Computed values

When TaMoN2 in Pmn21 is calculated with r²SCAN, the density of states within about 0.2 eV of the Fermi level is 0.502 states/eV per atom.
We ran LAK on Ca6AlFeO2 in #225 and found that its density of states within about 0.2 eV of the Fermi level is 1.166 states/eV per atom, its spin polarisation near the Fermi level is -56.25 % and its largest spin moment on one atom is 3.077 μB.